| Crystal | Space group | Method | Enthalpy of formation [eV atom⁻¹] |
|---|---|---|---|
| Cu2MgGeTe4 | I-4 | r2SCAN | -0.33 |